Computed values

LiZnN (110)/AlInP<sub>2</sub> (100) [zincblende (110)] heterointerface, lattice match 3 by r2SCAN+rVV10 with HSE06 band edges -> valence offset (film less substrate) 0.580 eV, conduction offset (film less substrate) 0.292 eV
R3m RbIO3(11-20) on P63/mmc MoSe2(0001) by r2SCAN+rVV10 with HSE06 band edges -> valence offset (film less substrate) -1.01 eV, conduction offset (film less substrate) 1.17 eV
rhombohedral Al<sub>2</sub>O<sub>3</sub> (01-12)/MgTa<sub>2</sub>O<sub>6</sub> (101) heterointerface by r2SCAN+rVV10 with HSE06 band edges -> valence offset (film less substrate) -1.67 eV, conduction offset (film less substrate) 2.08 eV
ZrCl<sub>2</sub> (0001)/HgCdTe<sub>2</sub> (100) [zincblende (110)] heterointerface by r2SCAN+rVV10 with HSE06 band edges -> valence offset (film less substrate) 0.70 eV, conduction offset (film less substrate) 1.63 eV